Calculated properties

At the r2SCAN shifted to the HSE06 gap level, SrGa3Al9O19 in P6_3/mmc shows an ordinary refractive index at 589 nm of 1.77 and a refractive index n in the crystallographic c direction at λ = 589 nm of 1.76.

According to r2SCAN shifted to the HSE06 gap, Nb2SeSBr2 in Imm2 has a real part of the refractive index for E ∥ a at 589 nm of 2.48, a RI at 589 nm (along b) of 1.31 and a refractive index n in the crystallographic c direction at λ = 589 nm of 2.58.